Task: estimate the r2SCAN result for PtGeSb (P2₁/c, no. 14).
Answer: bulk modulus 122 GPa

Task: estimate the r2SCAN result for TiMn₅Co₆ (Immm, no. 71).
Answer: bulk modulus 194 GPa

Q: What does r2SCAN+rVV10 give for RhAsSe (Pbca, no. 61)?
A: The bulk modulus is 141 GPa.

Q: What does r2SCAN give for Ca3ReO6 (P21/c)?
A: The bulk modulus is 129 GPa.

Q: What does r2SCAN give for Y3Ni2Al7 (R-3m)?
A: The bulk modulus is 99 GPa.

Q: What does r2SCAN+U give for SnVO₄ (Cmmm, no. 65)?
A: The bulk modulus is 234 GPa.

Task: estimate the r2SCAN result for ScNiSi (Pnma, no. 62).
Answer: bulk modulus 142 GPa

Task: estimate the MACE-MPA-0 (machine-learned potential) result for Hg₂SiSe₂S₂ (P1, no. 1).
Answer: bulk modulus 30 GPa

Q: What does r2SCAN+rVV10 give for Na₂CeBr₆ (R-3, no. 148)?
A: The bulk modulus is 13 GPa.

Q: What does HSE06 give for BaAl2H2 (P-3m1)?
A: The bulk modulus is 42 GPa.

Task: estimate the MACE-MPA-0 (machine-learned potential) result for Cu₅Al (F-43m, no. 216).
Answer: bulk modulus 115 GPa

Q: What does r2SCAN+rVV10 give for Pt₂Bi₅ (C2/c, no. 15)?
A: The bulk modulus is 76 GPa.